[PET-OMat-S (machine-learned potential)] orthorhombic Cu5Mn (No. 38) (remark: not the ground state): cell volume V (12 atoms) = 145.7 Å³
[SOGGA11-X] tetragonal AsGaInP (No. 115): volume of the conventional unit cell = 194.6 Å³, number of atoms in the cell = 8
[PBEsol+D3] CaBi2S4 (R-3m): conventional cell volume (hexagonal axes, Z = 3) = 508.3 Å³, volume per atom = 24.20 Å³
[GGA-PBEsol] orthorhombic As2AuBa (No. 63): volume of the unit cell = 387.5 Å³, number of formula units Z = 4